* ordered Mg₀.₇₅Zn₀.₂₅O (No. 139): rigid-ion Morse (force field) unit cell volume 150.5 Å³, number of atoms in the cell 16
* Mo₃Sr₂K₂O₁₂ (No. 1): r²SCAN unit cell volume 350.7 Å³, number of formula units Z 1
* AuMnZr₆ (No. 65): GGA-PBEsol cell volume (16 atoms) 315.6 Å³
* RhAl (No. 12): GGA-PBEsol unit cell volume (20 atoms) 294.8 Å³
* SnGaNiSiO₆ (No. 146): GGA-PBEsol cell volume (hexagonal axes) 297.8 Å³, number of formula units Z 3
* strontium titanate (SrTiO₃) (No. 11): PET-OMat-S (machine-learned potential) unit-cell volume 168.4 Å³, number of formula units Z 2
* NiBaSi (No. 198): PET-OMat-S (machine-learned potential) cell volume V 276.5 Å³, number of atoms in the cell 12
* InBAs₂ (No. 160): GGA-PBEsol unit cell volume (hexagonal axes, 12 atoms) 244.5 Å³, volume per atom 20.38 Å³
* octafluoronaphthalene (C₁₀F₈): HSE06+D3 unit cell volume (Z = 2) 447.5 Å³
* Ca2SnTe3 (P-3m1): GGA-PBEsol conventional cell volume 188.5 Å³, number of formula units Z 1
* LiGaTeS (I212121): r²SCAN volume of the unit cell (Z = 4) 391.8 Å³, volume per atom 24.49 Å³
* HfBi (Cmcm): rev-vdW-DF2 cell volume V 586.8 Å³, number of formula units Z 12
* SnCuTi₄N₂ (No. 187): r²SCAN cell volume V (Z = 1) 106.2 Å³
* D022 titanium trialuminide (No. 139): r2SCANh cell volume V 124.5 Å³, number of formula units Z 2
* Li3CaCuTe3 (R3m): r2SCAN+rVV10 unit-cell volume (hexagonal axes) 568.6 Å³, number of atoms in the cell 24, volume per atom 23.69 Å³
* YSc₅O₉ (No. 156): PET-OMAD-S+D3(BJ) (machine-learned potential) cell volume (Z = 1) 164.8 Å³, volume per atom 10.99 Å³